Calculated properties

monoclinic CsSnCl3 [P21/c] by r²SCAN+rVV10 => occupied Cl 3p band center relative to the valence band maximum -2.24 eV
Ag2HgSiTe2Se2 [C2] by r²SCAN+rVV10 => occupied Te 5s band center relative to the valence band maximum -11.30 eV, 5p orbital population per Te atom (occupied states) 4.5, occupied Te 5p band center relative to the valence band maximum -2.68 eV, 4p orbital population per Se atom (occupied states) 4.7, occupied Se 4p band center relative to the valence band maximum -3.07 eV